First-principles data

Compound & Symmetry & Functional & Result \\
\hline
Lu2PtSi & Fm-3m & r2SCAN meta-GGA & cell volume 321.8 Å³; number of atoms in the cell 16 \\
LiMn2HgF7 & Imma & PBE+U & cell volume (Z = 4) 612.0 Å³ \\
GaInO3 & P2/m & GAM & cell volume 185.2 Å³; number of atoms in the cell 10 \\
Zr2Be17 & R-3m & r2SCAN meta-GGA & cell volume (hexagonal axes, Z = 3) 536.4 Å³ \\
InAl3N3Sb & Cm & HSE12s & cell volume (16 atoms) 256.9 Å³; volume per atom 16.05 Å³ \\
NbTa4Mo & P3m1 & PET-OMat-S (machine-learned potential) & cell volume (6 atoms) 106.7 Å³ \\
TlBiTiO4 & P21/c & r2SCAN meta-GGA & cell volume (Z = 4) 430.1 Å³ \\
InB3N4 & Cm & DFT (PBEsol) & cell volume (Z = 2) 137.9 Å³; volume per atom 8.617 Å³ \\
Hf12Be4PbSi8Te4 & C2/m & r2SCAN+rVV10 & cell volume (58 atoms) 1085 Å³; volume per atom 18.71 Å³ \\
Mg2Au3Zn & R-3m & MACE-MPA-0 (machine-learned potential) & cell volume (hexagonal axes) 337.4 Å³; number of atoms in the cell 18 \\
WRu3 & R-3m & PET-OMAD-S (machine-learned potential) & cell volume (hexagonal axes, Z = 3) 169.9 Å³; volume per atom 14.16 Å³ \\
Zn2Ge2PAs3 & C2 & PBEsol+D3(BJ) & cell volume (16 atoms) 337.4 Å³ \\
Rb2AgFeCl6 & P-3m1 & r2SCAN+U+rVV10 & cell volume (10 atoms) 268.0 Å³; volume per atom 26.80 Å³ \\
half-Heusler LuNiBi & F-43m & DFT (PBE) & cell volume 266.9 Å³; number of formula units Z 4; volume per atom 22.24 Å³ \\
epsilon-NiIn & P6/mmm & r2SCAN meta-GGA & cell volume (6 atoms) 102.1 Å³ \\
VNi6Al & P63/mmc & r2SCAN meta-GGA & cell volume 173.4 Å³; number of formula units Z 2; volume per atom 10.84 Å³ \\